DFT results

Task: estimate the perturbation theory (r2SCAN) result for beta-Zr₂N₂S.
Answer: ε∞ (AMSET input) 8.6

Q: What does perturbation theory (r2SCAN) give for Sr3Al2O6 (space group C2/c) (temperature: 900, bands: hse06, carriers: electrons, doping: 19)?
A: The ε∞ (AMSET input) is 3.2.

Task: estimate the perturbation theory (r2SCAN) result for TeSe₂ (space group C2, no. 5).
Answer: ε∞ (AMSET input) 15.9

Task: estimate the perturbation theory (r2SCAN) result for CuZnAuSiTe₄ (space group I-4, no. 82) (temperature: 600, bands: hse06, carriers: electrons, doping: 19).
Answer: ε∞ (AMSET input) 12.2

Q: What does perturbation theory (r2SCAN) give for CsBiUO₆ (cesium bismuth uranium oxide) (space group Imma, no. 74) (temperature: 900, bands: hse06, carriers: electrons, doping: 19)?
A: The ε∞ (AMSET input) is 4.7.

Task: estimate the perturbation theory (r2SCAN) result for CsCu3O2 (space group P-3m1) (temperature: 900, bands: hse06, carriers: electrons, doping: 19).
Answer: ε∞ (AMSET input) 4.5

Task: estimate the perturbation theory (r2SCAN) result for BiGeTe₃ (space group R-3, no. 148) (temperature: 600, bands: hse06, carriers: holes, doping: 19).
Answer: ε∞ (AMSET input) 14.9